DFT results

At the DFT-r2SCAN level, Se in place of As at the interface of Pt(001) on GaAs(001) (1.56×10¹⁴ per cm²) (remark: a lone dopant may differ; an idealized interface; this method failed its lab check on Si and Ge) shows an energy relative to the main interface site (in place of As, in the interior of GaAs) of 1.20 eV, an energy relative to the main interface site (in place of As, in the eighth atomic layer of GaAs) of 0.89 eV, an energy relative to the main interface site (in place of As, in the fourth atomic layer of GaAs) of 0.38 eV and an energy relative to the main interface site (in place of As, in the second atomic layer of GaAs) of 0.00 eV.